Computed values

AgCd₂InS₄ (Cm, no. 8), pair: Ag Cd | PET-MAD scaled to r2SCAN, in a cluster expansion on structures that the potential relaxed and DFT didn't | DFT-scaled disordering temperature from a machine-learning potential's cluster expansion: 530 K | antisite fraction at 1000 K (MLIP cluster expansion scaled to DFT): 38.8 % | ordering energy ΔE_ord (CE of a machine-learned interatomic potential, with scaling to DFT): 19 meV per atom